Simulation summary

Within r2SCAN+D3(BJ), trigonal SnP (space group P-3m1) is found to have a bulk modulus of 35 GPa.
Within GGA-PBEsol, cubic Y$_4$BS$_3$ (space group Pm-3m) is found to have a bulk modulus of 103 GPa.